formula; symmetry; method; result
FeAlGe; P4₂/mmc; r²SCAN; "energy above hull 130 meV/atom; cohesive energy 4.08 eV/atom; states at Fermi level 0.63 per eV per atom; unenhanced Sommerfeld coefficient 4.50 mJ/(mol K²); density 5.70 g/cm³"
La₆ScMg; P4/mmm; r²SCAN; "energy above hull 40 meV/atom; cohesive energy 3.67 eV/atom; states at Fermi level 1.20 per eV per atom; unenhanced Sommerfeld coefficient 22.64 mJ/(mol K²); density 5.42 g/cm³"
LaPt3Ga5; Pnma; r²SCAN; "energy above hull 0.0 meV/atom; cohesive energy 4.79 eV/atom; states at Fermi level 0.34 per eV per atom; unenhanced Sommerfeld coefficient 7.20 mJ/(mol K²); density 11.13 g/cm³; formation energy with spin-orbit coupling -0.864 eV/atom"
ZrCoPtZn; F4̄3m; r²SCAN; "energy above hull 58 meV/atom; cohesive energy 5.02 eV/atom; states at Fermi level 0.31 per eV per atom; unenhanced Sommerfeld coefficient 2.92 mJ/(mol K²); density 11.07 g/cm³; formation energy with spin-orbit coupling -0.620 eV/atom"